Formula, Space group, System, Method, me* [m0]
monoclinic HgGa2Te2S2, "C2, monoclinic", -, r2SCAN+rVV10, 0.22
triclinic Cs4GeO4, "P-1, triclinic", -, r²SCAN, 0.61
rhombohedral SrCaS2O8, "R-3, rhombohedral", +1.6% [0001] uniaxial strain, WC, 0.50
rhombohedral CaAgTeI, "R-3m, rhombohedral", -, r2SCAN+D3(BJ), 0.32